First-principles data

formula & theory & remark & result \\
\hline
β-AlIn0.5Ga0.5O3/β-Ga2O3 on β-AlIn0.5Ga0.5O3(−201) & a dielectric-dependent hybrid + spin-orbit coupling & - & electron barrier from β-AlIn0.5Ga0.5O3 into β-Ga2O3 -0.408 eV; theoretical Eg(β-AlIn0.5Ga0.5O3) 5.141 eV; theoretical Eg(β-Ga2O3) 4.869 eV \\
Si0.8125Ge0.1875/Si0.625Ge0.375 on a (110) Si substrate & HSE06 + spin-orbit coupling & - & electron barrier from Si0.8125Ge0.1875 into Si0.625Ge0.375 0.0411 eV; hole barrier from Si0.8125Ge0.1875 into Si0.625Ge0.375 -0.201 eV; theoretical Eg(Si0.8125Ge0.1875) 0.955 eV; theoretical Eg(Si0.625Ge0.375) 0.795 eV \\
In0.4375Ga0.5625As/InAs0.4375P0.5625 on a (001) InP substrate & HSE06 + spin-orbit coupling & - & electron barrier from In0.4375Ga0.5625As into InAs0.4375P0.5625 0.099 eV; hole barrier from In0.4375Ga0.5625As into InAs0.4375P0.5625 0.170 eV; theoretical Eg(In0.4375Ga0.5625As) 0.627 eV; theoretical Eg(InAs0.4375P0.5625) 0.896 eV \\
β-Al0.5Ga1.5O3/β-AlGaO3 on a (001) β-Ga2O3 substrate & a dielectric-dependent hybrid + spin-orbit coupling & - & electron barrier from β-Al0.5Ga1.5O3 into β-AlGaO3 0.494 eV; theoretical Eg(β-Al0.5Ga1.5O3) 5.39 eV; theoretical Eg(β-AlGaO3) 6.04 eV \\
Si/Si0.8125Ge0.1875 on a (001) Si0.8125Ge0.1875 substrate & HSE06 + spin-orbit coupling & - & electron barrier from Si into Si0.8125Ge0.1875 0.146 eV; hole barrier from Si into Si0.8125Ge0.1875 -0.107 eV; theoretical Eg(Si) 1.001 eV; theoretical Eg(Si0.8125Ge0.1875) 1.040 eV \\
AlAs0.625Sb0.375/In0.3125Al0.6875As on InP(001) & HSE06 + spin-orbit coupling & - & electron barrier from AlAs0.625Sb0.375 into In0.3125Al0.6875As -0.046 eV; hole barrier from AlAs0.625Sb0.375 into In0.3125Al0.6875As 0.232 eV; theoretical Eg(AlAs0.625Sb0.375) 1.523 eV; theoretical Eg(In0.3125Al0.6875As) 1.709 eV \\
Al0.8125Ga0.1875As/In0.4375Ga0.5625P on a (001) GaAs substrate & HSE06 + spin-orbit coupling & - & electron barrier from Al0.8125Ga0.1875As into In0.4375Ga0.5625P -0.021 eV; hole barrier from Al0.8125Ga0.1875As into In0.4375Ga0.5625P 0.009 eV; theoretical Eg(Al0.8125Ga0.1875As) 1.967 eV; theoretical Eg(In0.4375Ga0.5625P) 1.955 eV \\
LaScO3/Y0.5Bi0.5ScO3 on a (001) GdScO3 substrate & a dielectric-dependent hybrid + spin-orbit coupling & this method failed a lab check: barrier for electrons & electron barrier from LaScO3 into Y0.5Bi0.5ScO3 -1.16 eV \\
Al0.4375Ga0.5625As/GaAs0.75P0.25 on a (001) GaAs substrate & HSE06 + spin-orbit coupling & - & electron barrier from Al0.4375Ga0.5625As into GaAs0.75P0.25 -0.224 eV; hole barrier from Al0.4375Ga0.5625As into GaAs0.75P0.25 -0.185 eV; theoretical Eg(Al0.4375Ga0.5625As) 1.92 eV; theoretical Eg(GaAs0.75P0.25) 1.51 eV \\
In0.3125Al0.6875As/GaAs on a (001) GaAs substrate & HSE06 + spin-orbit coupling & - & electron barrier from In0.3125Al0.6875As into GaAs -0.205 eV; hole barrier from In0.3125Al0.6875As into GaAs -0.245 eV; theoretical Eg(In0.3125Al0.6875As) 1.75 eV; theoretical Eg(GaAs) 1.30 eV \\
GaP0.9375Sb0.0625/AlAs0.125P0.875 on a (001) GaAs0.1875P0.8125 substrate & HSE06 + spin-orbit coupling & - & electron barrier from GaP0.9375Sb0.0625 into AlAs0.125P0.875 -0.551 eV; hole barrier from GaP0.9375Sb0.0625 into AlAs0.125P0.875 0.728 eV; theoretical Eg(GaP0.9375Sb0.0625) 1.973 eV; theoretical Eg(AlAs0.125P0.875) 2.150 eV \\
In0.1875Al0.8125N/Al0.125Ga0.875N on a (0001) GaN substrate & HSE06 + spin-orbit coupling & - & electron barrier from In0.1875Al0.8125N into Al0.125Ga0.875N -0.171 eV; theoretical Eg(In0.1875Al0.8125N) 3.668 eV; theoretical Eg(Al0.125Ga0.875N) 3.466 eV \\
In0.3125Al0.125Ga0.5625Sb/In0.3125Al0.25Ga0.4375Sb on a (001) In0.3125Ga0.6875Sb substrate & HSE06 + spin-orbit coupling & - & electron barrier from In0.3125Al0.125Ga0.5625Sb into In0.3125Al0.25Ga0.4375Sb 0.123 eV; hole barrier from In0.3125Al0.125Ga0.5625Sb into In0.3125Al0.25Ga0.4375Sb 0.0509 eV; theoretical Eg(In0.3125Al0.125Ga0.5625Sb) 0.490 eV; theoretical Eg(In0.3125Al0.25Ga0.4375Sb) 0.664 eV \\
AgTaO3/K0.5Na0.5SbO3 on SrZr0.25Ti0.75O3(001) & a dielectric-dependent hybrid + spin-orbit coupling & this method failed a lab check: barrier for electrons & electron barrier from AgTaO3 into K0.5Na0.5SbO3 -2.05 eV \\
ZnS0.375Te0.625/CdS on CdS(001) & HSE06 + spin-orbit coupling & - & electron barrier from ZnS0.375Te0.625 into CdS -0.940 eV; hole barrier from ZnS0.375Te0.625 into CdS 1.179 eV; theoretical Eg(ZnS0.375Te0.625) 1.870 eV; theoretical Eg(CdS) 2.109 eV \\
In0.25Ga0.75As/GaAs0.6875Sb0.3125 on GaAs0.6875Sb0.3125(001) & HSE06 + spin-orbit coupling & - & electron barrier from In0.25Ga0.75As into GaAs0.6875Sb0.3125 0.277 eV; hole barrier from In0.25Ga0.75As into GaAs0.6875Sb0.3125 -0.272 eV; theoretical Eg(In0.25Ga0.75As) 0.814 eV; theoretical Eg(GaAs0.6875Sb0.3125) 0.819 eV \\